Cs2Se (space group Cmce); rev-vdW-DF2; conventional cell volume 1144 Å³; number of formula units Z 8
Sr2HfSnO6 (space group P4/mbm); SevenNet-l3i5+D3(BJ) (machine-learned potential); unit cell volume (20 atoms) 271.9 Å³; volume per atom 13.59 Å³
YTaO4 (space group P-4m2); r2SCAN; unit-cell volume (Z = 1) 68.34 Å³
monoclinic Ge1 Mg1 Na2 O4 (space group C2/m, monoclinic); PBEsol; volume of the unit cell 164.7 Å³; number of atoms in the cell 16
tetragonal Al1 Ga1 In2 P4 (space group P-42m, tetragonal); CHGNet 0.3.0 (machine-learned potential); volume of the conventional unit cell (8 atoms) 184.2 Å³; volume per atom 23.03 Å³
tetragonal Sn1 Yb1 (space group P4/mmm, tetragonal); r2SCAN; conventional cell volume (2 atoms) 52.80 Å³
orthorhombic Cl1 Lu1 Se1 (space group Pmmn, orthorhombic); r²SCAN+rVV10; unit cell volume (Z = 2) 161.8 Å³
ScSI (space group Pmmn); BEEF-vdW; unit-cell volume (6 atoms) 193.7 Å³
triclinic Ag2 F5 (space group P-1, triclinic); HSE06; conventional cell volume (28 atoms) 439.9 Å³; volume per atom 15.71 Å³
monoclinic Mo2 O11 P2 (space group Cm, monoclinic); r²SCAN+U; unit-cell volume (Z = 4) 805.8 Å³
LaInO3 (space group Pnma); r2SCAN; unit cell volume (20 atoms) 314.2 Å³; volume per atom 15.71 Å³
monoclinic Ca3 Cd4 Si2 (space group Cm, monoclinic); r2SCAN; unit-cell volume 848.9 Å³; number of formula units Z 4; volume per atom 23.58 Å³